Simulation summary

- KLaO2 in R-3m: r²SCAN density 4.69 g cm⁻³, energy above the lowest-energy combination of other phases -126 meV/atom, energy of cohesion 5.48 eV per atom [observed: density 4.68 g/cm³ (α-NaFeO2 type, powder, directly measured, not X-ray density)]